Calculated properties

Task: estimate the RPBE result for Ni5Pd2(110) surface (Ibam, #72).
Answer: adsorption energy of H by RPBE -0.28 eV, adsorption energy of OH by RPBE 0.02 eV and adsorption energy of H less that of OH by RPBE -0.30 eV

Q: What does RPBE give for MgTi3Zn2Ga10(101) surface (P4/mmm, #123)?
A: The adsorption energy of H by RPBE is -0.02 eV.

Task: estimate the RPBE result for the (001) surface of NiTi2Mo7S18 (Cm).
Answer: adsorption energy of H by RPBE -0.05 eV, adsorption energy of OH by RPBE 0.17 eV and adsorption energy of H less that of OH by RPBE -0.23 eV

Q: What does RPBE give for Sc2Mn3Ir(20-1) surface (C2/m, #12)?
A: The adsorption energy of H by RPBE is -0.63 eV, the adsorption energy of S by RPBE is -2.594 eV and the adsorption energy of H less that of S by RPBE is 1.97 eV.

Q: What does RPBE give for Pd13Tl3(111) surface (Amm2, #38)?
A: The adsorption energy of H by RPBE is -0.49 eV, the adsorption energy of OH by RPBE is 0.68 eV and the adsorption energy of H less that of OH by RPBE is -1.17 eV.

Task: estimate the RPBE result for CaNi3Ga2 (P6/mmm, #191) (remark: −0.58 eV and −0.78 eV on other faces).
Answer: adsorption energy of H by RPBE -0.56 eV